First-principles data

Na3NiSc2O6 [C2/m] by r²SCAN+U => unit cell volume 265.2 Å³, number of formula units Z 2
dolomite-type BaTi(BO₃)₂ by DFT (r2SCAN) => unit-cell volume (hexagonal axes, Z = 3) 360.9 Å³
WSe₃ [#130] by SevenNet-l3i5 (machine-learned potential) => unit cell volume 564.0 Å³, number of atoms in the cell 16
Gd₂YMg₃Pd₂Au [#38] by DFT (r2SCAN) => unit-cell volume (Z = 2) 399.4 Å³